Task: estimate the r²SCAN result for Sr2MgPd4Si3 [P-4m2].
Answer: ħω_p (intraband, unscreened) 4.49 eV, minimum Drude plasma frequency over polarization directions 3.71 eV, energy of the lowest-lying plasmon 13.02 eV, plasmonic figure of merit −ε′/ε″ at 633 nm 0.83, total solar absorptance of an opaque surface 35 % and visible light transmittance of a 10 nm film 44 %

Q: What does r²SCAN give for a dilute W solute in Zr3GaC2 [P63/mmc]?
A: The solution energy of W is 0.41 eV, the enthalpy of dissolution per W atom at saturation is 0.41 eV and the relaxation volume of the W solute is -9.1 Å3.